We ran r²SCAN on Y3VO7 [C2221] and found that its maximum clamped-ion Pockels coefficient is 0.16 pm/V.